formula; space group; system; theory; remark; result
cuprite (Cu2O); -; nearest-neighbor H_i–H_i pair; DFT (r2SCAN); -; metastable (0/1-) acceptor level above the valence band 0.75 eV
wurtzite AlN; P63mc; C on N's site next to Ca on Al's site; hybrid DFT (HSE06); C_N–Ca_Al(+4) may not be converged; "metastable (4+/3+) transition level above the valence band 1.13 eV; metastable (4+/3+) transition level below the conduction band 4.47 eV"
InGaZnO4; P2/m; V_In center, ordered alloy; hybrid DFT (HSE06); the host may rearrange around v_In(0); "metastable (0/1-) acceptor level above the valence band 1.49 eV; metastable (0/1-) acceptor level below the conduction band 1.49 eV"
rutile GeO2; P4_2/mnm; nearest-neighbor N_O–Al_Ge pair; DFT (r2SCAN); -; metastable (2+/1+) double donor level above the valence band 0.09 eV